First-principles data

CoRu2 (space group P-3m1, No. 164)
functional: r2SCAN meta-GGA
compression modulus: 281 GPa

Sr3Ga2S6 (space group C2/c, No. 15)
functional: r2SCAN meta-GGA
compression modulus: 40 GPa